DFT results

Compound & Symmetry & System & Theory & Remark & Result \\
\hline
rhombohedral ReTlCl$_6$ & R$\bar{3}$, #148 & - & r²SCAN+rVV10 & - & mean Bader charge (Tl) 0.82 e; mean Bader charge (Re) 1.98 e; mean Bader charge (Cl) -0.47 e \\
Li2TlSb & Fm-3m & - & r²SCAN shifted to the HSE06 gap & - & refractive index at long wavelengths 6.37; electronic permittivity 40.6; refractive index at 589 nm 2.46; onset of direct absorption at 1 per μm 0.63 eV; computed onset above band gap 0.12 eV; onset of direct absorption at 10 per μm 0.91 eV \\
RbAlMo2O8 & P-3m1 & - & DFT (r2SCAN) & - & energy above hull 0.0 meV/atom; cohesive energy 5.64 eV/atom; density 3.58 g/cm³ \\
C21H15NO3 & P-1 & - & r²SCAN+rVV10 & - & electrons per atom (filled shells, N 2p) 3.6; band centre from the valence band top (filled shells, N 2p) -3.54 eV \\
cubic GaTiMn$_2$ & Fm$\bar{3}$m, #225 & - & DFT (r2SCAN) & - & plasma frequency 5.27 eV; rms Fermi velocity 4.70 ×10⁵ m/s; resistivity times mean free path 8.87 ×10⁻¹⁶ Ω m²; spin polarisation of current 36 % \\
rhombohedral IrCa$_3$NaO$_6$ & R$\bar{3}$c, #167 & - & DFT (r2SCAN) & - & energy above hull 0.0 meV/atom; cohesive energy 5.21 eV/atom; density 5.23 g/cm³; formation energy with spin-orbit coupling -2.357 eV/atom; cohesive energy with spin-orbit coupling 5.15 eV/atom \\
rhombohedral GaLuB$_2$O$_6$ & R$\bar{3}$, #148 & - & PET-OMAD-S (machine-learned potential) & - & shear modulus (Hill average) 68.76 GPa; Young's modulus (Hill average) 178.6 GPa; elastic constant C11 291.6 GPa; elastic constant C12 111.2 GPa; elastic constant C13 96.16 GPa; elastic constant C33 181.4 GPa \\
amorphous germanium-antimony-selenium (14 at.% Ge, 22 at.% Sb and 64 at.% Se) & - & - & r²SCAN+rVV10 & a learned potential made the glass; this method failed its lab check; its conductivities tend to be low & Allen-Feldman thermal conductivity (600 K) 0.146 W/(m K) \\
monoclinic Pt$_7$Rh$_{16}$Mo & Cm, #8 & (001) surface plane & DFT (r2SCAN) & - & surface energy 2.5 J/m2 \\
InAlSi2Se4S2 & C2 & interstitial H & the study of a defect (r²SCAN+rVV10, against HSE06's band edges) & - & defect's formation energy in mid-gap, under the growth that favours it 1.34 eV \\
HfO$_2$ covered by CoSi$_3$ & - & - & DFT (r2SCAN) & a learned potential made the glass; this method failed a lab check: effective work function on HfO₂ & effective work function 3.84 eV \\
monoclinic Sn$_7$C & Pm, #6 & - & LDA (VWN) & - & density of states within about 0.2 eV of the Fermi level 0.233 states/eV per atom \\
AgZnF3 & R-3 & - & DFT (r2SCAN) & - & vibrational free energy (50 K) 38 meV/atom; vibrational free energy (100 K) 34 meV/atom; vibrational free energy (200 K) 16 meV/atom; vibrational free energy (298 K) -13 meV/atom; vibrational free energy (600 K) -141 meV/atom; vibrational free energy (1000 K) -369 meV/atom \\
CaLaBi & I4/mmm & - & r²SCAN+rVV10 & - & log moment slope with log volume 1.36; hydrostatic bulk modulus 39.4 GPa \\
Al(100) grown on InN(10$\bar{1}$0) & - & - & r²SCAN+rVV10 & - & shortest distance across 1.87 Å; interface dipole -0.0417 eV \\
NdRhIn₅ & P4/mmm & - & DFT (r2SCAN) & - & plasma frequency 4.90 eV; rms Fermi velocity 8.96 ×10⁵ m/s; resistivity times mean free path 19.1 ×10⁻¹⁶ Ω m²; lowest plasma frequency 4.10 eV; highest plasma frequency 5.25 eV; resistivity times mean free path along best axis 16.8 ×10⁻¹⁶ Ω m² \\